Simulation summary

1. Ba2GaBiP in P21/m: r2SCAN+rVV10 spectral reflectance R(λ) at 450 nm 36 %, spectral reflectance R(λ) at 550 nm 30 %, spectral reflectance R(λ) at 633 nm 29 %, spectral reflectance R(λ) at 650 nm 30 %
2. iron tantalum germanide Fe2TaGe in Fm-3m: r²SCAN spectral reflectance R(λ) at 450 nm 47 %, spectral reflectance R(λ) at 550 nm 49 %, spectral reflectance R(λ) at 633 nm 49 %, spectral reflectance R(λ) at 650 nm 49 %
3. ordered Sr0.5Ca0.5Ga2 in Imm2: r²SCAN spectral reflectance R(λ) at 450 nm 63 %, spectral reflectance R(λ) at 550 nm 58 %, spectral reflectance R(λ) at 633 nm 54 %, spectral reflectance R(λ) at 650 nm 55 %
4. Ca-Zn-Al compound Ca3Zn3Al in C2/m: r²SCAN spectral reflectance R(λ) at 450 nm 58 %, spectral reflectance R(λ) at 550 nm 64 %, spectral reflectance R(λ) at 633 nm 68 %, spectral reflectance R(λ) at 650 nm 68 %
5. Cu1 Sb1 Se2 in R3m: r2SCAN+rVV10 spectral reflectance R(λ) at 450 nm 42 %, spectral reflectance R(λ) at 550 nm 45 %, spectral reflectance R(λ) at 633 nm 50 %, spectral reflectance R(λ) at 650 nm 50 %
6. Ba-Mg-Pd compound BaMgPd2 in Pmmn: r²SCAN spectral reflectance R(λ) at 450 nm 39 %, spectral reflectance R(λ) at 550 nm 50 %, spectral reflectance R(λ) at 633 nm 52 %, spectral reflectance R(λ) at 650 nm 54 %
7. ScHfAg in C2/m: r²SCAN spectral reflectance R(λ) at 450 nm 54 %, spectral reflectance R(λ) at 550 nm 54 %, spectral reflectance R(λ) at 633 nm 60 %, spectral reflectance R(λ) at 650 nm 61 %
8. hafnium zirconium silver nitride HfZr2AgN in P4/mmm: r²SCAN spectral reflectance R(λ) at 450 nm 51 %, spectral reflectance R(λ) at 550 nm 49 %, spectral reflectance R(λ) at 633 nm 52 %, spectral reflectance R(λ) at 650 nm 52 %
9. palladium copper germanide Pd5CuGe in C2/c: r²SCAN spectral reflectance R(λ) at 450 nm 57 %, spectral reflectance R(λ) at 550 nm 61 %, spectral reflectance R(λ) at 633 nm 63 %, spectral reflectance R(λ) at 650 nm 64 %
10. Ta5Cu in Cmmm: r²SCAN spectral reflectance R(λ) at 450 nm 52 %, spectral reflectance R(λ) at 550 nm 57 %, spectral reflectance R(λ) at 633 nm 62 %, spectral reflectance R(λ) at 650 nm 63 %
11. Ca-Ni-Zn compound Ca3Ni2Zn4 in C2/m: r²SCAN spectral reflectance R(λ) at 450 nm 58 %, spectral reflectance R(λ) at 550 nm 62 %, spectral reflectance R(λ) at 633 nm 63 %, spectral reflectance R(λ) at 650 nm 64 %
12. La3Ni4Zn2 in C2/m: r²SCAN spectral reflectance R(λ) at 450 nm 55 %, spectral reflectance R(λ) at 550 nm 56 %, spectral reflectance R(λ) at 633 nm 55 %, spectral reflectance R(λ) at 650 nm 56 %
13. As5 Ge1 Sc6 in C2/m: r²SCAN spectral reflectance R(λ) at 450 nm 40 %, spectral reflectance R(λ) at 550 nm 39 %, spectral reflectance R(λ) at 633 nm 37 %, spectral reflectance R(λ) at 650 nm 37 %
14. Br1 Se1 Ta1 in C2/m: r2SCAN+rVV10 spectral reflectance R(λ) at 450 nm 23 %, spectral reflectance R(λ) at 550 nm 24 %, spectral reflectance R(λ) at 633 nm 25 %, spectral reflectance R(λ) at 650 nm 25 %
15. Sr-Ag-Au-Ga compound SrAgAu2Ga2 in P-3m1: r²SCAN spectral reflectance R(λ) at 450 nm 52 %, spectral reflectance R(λ) at 550 nm 65 %, spectral reflectance R(λ) at 633 nm 67 %, spectral reflectance R(λ) at 650 nm 68 %
16. Mo-Ni-Pd compound MoNi2Pd in Pmmm: r²SCAN spectral reflectance R(λ) at 450 nm 68 %, spectral reflectance R(λ) at 550 nm 66 %, spectral reflectance R(λ) at 633 nm 63 %, spectral reflectance R(λ) at 650 nm 63 %